Computed values

r2SCAN+rVV10 gives titanium hydrogen phosphate (Ti(H2PO4)(PO4)) (P21/c, No. 14) an electron affinity EEA of the free-standing monolayer of 3.66 eV, a geometric thickness of one layer (without vdW radii) of 10.65 Å, an interlayer spacing in the crystal of 9.19 Å and a minimum interlayer atom–atom distance of 1.83 Å.
r2SCAN+rVV10 gives SbBO3 (P-1, No. 2) an electron affinity EEA of the free-standing monolayer of 2.07 eV, a geometric thickness of one layer (without vdW radii) of 3.65 Å, an interlayer spacing in the crystal of 5.93 Å and a minimum interlayer atom–atom distance of 3.01 Å.